## HfSc3H8 in Pm-3m
the RPA on formation and cohesion (on r2SCAN's orbitals) results
RPA energy of formation ΔEf: -0.64 eV/atom
cohesive energy E_coh from ACFDT-RPA: 3.70 eV/atom

## BaCa2Sb2 in P-3m1
the RPA on formation and cohesion (on r2SCAN's orbitals) results
RPA energy of formation ΔEf: -1.23 eV/atom
cohesive energy E_coh from ACFDT-RPA: 3.30 eV/atom